Formula	Symmetry	Method	Reflectivity at 450 nm [%]	Reflectivity at 550 nm [%]	Reflectivity at 633 nm [%]	Reflectivity at 650 nm [%]
hexagonal intermetallic YMg5	P6/mmm, No. 191	r2SCAN	70	70	68	67
tetragonal intermetallic LaTi2Rh2	I4/mmm, No. 139	r2SCAN	46	51	54	53
cubic Pt	Im-3m, No. 229	r2SCAN	72	78	83	83
RuIr2Te6	C2/m	r2SCAN	51	52	49	49
tetragonal lanthanum magnesium iridium arsenide (La2MgIr4As3)	P-4m2, No. 115	r2SCAN	47	46	46	46
hexagonal Sc3Ru3Ge2B	P-62m, No. 189	r2SCAN	47	49	56	57
orthorhombic Sr2AuGeSi2	Fmmm, No. 69	r2SCAN	45	42	40	40
YScCSe	P-3m1	r2SCAN	34	39	38	39
Ca2Ag4Zn3Al	P-4m2	r2SCAN	76	82	84	84
orthorhombic yttrium iridium silicide (YIrSi)	Pnma, No. 62	r2SCAN	41	41	41	41
cubic Laves phase LuAl2	-	r2SCAN	64	67	64	63
tetragonal intermetallic RhIr2Cu	P4mm, No. 99	r2SCAN	72	76	76	77
hexagonal intermetallic TiAl5	P6_322, No. 182	r2SCAN	58	59	62	62
orthorhombic gold indium antimonide (Au3InSb)	Cmcm, No. 63	r2SCAN	57	61	62	62
orthorhombic intermetallic LaPtAg2	Cmcm, No. 63	r2SCAN	46	51	55	55
Mg2IrAg	P4/mmm	r2SCAN	50	63	67	67
Ti2WIn	P4/mmm	r2SCAN	51	53	52	52
tetragonal intermetallic ScCo4Ga3	P4/mmm, No. 123	r2SCAN	47	49	49	49
cubic intermetallic HfCo4Ni	F-43m, No. 216	r2SCAN	60	57	58	58
CaHf2Zr3N6	C2/m	r2SCAN	8	78	85	86
monoclinic intermetallic La2CuAu	P2_1/m, No. 11	r2SCAN	41	59	64	64
tetragonal intermetallic Ca6AuIn2	P4_2/mnm, No. 136	r2SCAN	65	67	67	68
IrO2F	Cc	r2SCAN	26	36	38	40
Cu5Zn7Ga	Imm2	r2SCAN	78	81	81	80
hexagonal potassium molybdenum selenide (KMo3Se3)	P6_3/m, No. 176	r2SCAN	41	38	34	34
orthorhombic intermetallic Ca3Ag3Ga8	Immm, No. 71	r2SCAN	60	60	62	62
cubic cobalt nitride (Co8N)	Fm-3m, No. 225	r2SCAN	51	60	61	62
cubic intermetallic SrCu4Sn12	Im-3, No. 204	r2SCAN	70	75	76	77
monoclinic intermetallic Sc2AgAl2	C2/m, No. 12	r2SCAN	42	48	56	57
monoclinic RhGeS3	P2_1/m, No. 11	r2SCAN+rVV10	44	41	46	46
Ta4NbCr	P4/mmm	r2SCAN	52	52	51	52
Ti8ON7	Fm-3m	r2SCAN	49	72	79	80